Calculations on tetragonal Hf10CoBi4Sb (I422) with DFT (PBE) yield a cell volume V (Z = 2) of 701.4 Å³.
With r2SCAN meta-GGA, we obtain for monoclinic Ga4Hf3O12 (C2/m) a cell volume V of 458.7 Å³, a number of atoms in the cell of 38 and a volume per atom of 12.07 Å³.
Calculations on tetragonal Ba2HfTaO6 (P4/mmm) with r2SCAN meta-GGA yield a volume of the unit cell (10 atoms) of 141.3 Å³.
With PET-OMat-S (machine-learned potential), we obtain for orthorhombic BaSr3Ir8Cu2Sb6 (Fmm2) a cell volume of 1728 Å³, a number of formula units Z of 4 and a volume per atom of 21.60 Å³.
Calculations on Hf2SnBiSb2 (Cm) with MACE-MPA-0 (machine-learned potential) yield a volume of the conventional unit cell (Z = 4) of 586.4 Å³.
Calculations on monoclinic MnRuF5 (C2/c) with r2SCAN meta-GGA yield a unit cell volume of 380.2 Å³, a number of formula units Z of 4 and a volume per atom of 13.58 Å³.
Calculations on tetragonal MgAlSi (P4/nmm) with SevenNet-l3i5 (machine-learned potential) yield a volume of the conventional unit cell of 109.0 Å³ and a number of atoms in the cell of 6.
With PBE0, we obtain for Ca2HfS4 (I4/mmm) a cell volume of 340.1 Å³ and a number of atoms in the cell of 14.